Simulation summary

| crystal | symmetry | case | theory | result |
|---|---|---|---|---|
| SrCdAl4 | Cmmm | - | DFT (r2SCAN) | electronic DOS in a window of about ±0.4 eV centered on the Fermi energy 0.446 states/eV per atom; maximum zone-centre phonon frequency ω<sub>max</sub> of the modelled cell 309.9 1/cm |
| TaMoC<sub>2</sub> | P-6m2, #187 | (1+1) SL | PBEsol+DMFT | largest local d moment surviving at long times in the paramagnet 0.071 μB; maximum equal-time d-shell moment 1.706 μB; mass enhancement m*/m 1.024 |
| CoVS<sub>3</sub> | P2<sub>1</sub>/m, #11 | - | r²SCAN+rVV10 | DOS effective mass m<sub>d</sub>* of the conduction band 7.1 m_0; effective conduction band density of states (300 K) 4.8e+20 cm^-3; energy of the next same-spin conduction band above the lowest conduction band 0.05 eV; hole effective mass m<sub>h</sub>* 1.3 m_0; valence band DOS mass 2.6 m_0; hole effective density of states (Nv) at 300 K 1.1e+20 cm^-3 |
| Mg<sub>3</sub>WO<sub>6</sub> | R-3, #148 | interstitial O | r²SCAN with HSE06 band edges | unpaired electron number in the q = +2 state 0.00; unpaired electron number in the q = +1 state 1; unpaired electron number in the q = 0 state 0.00; unpaired electron number in the q = -2 state 0.00 |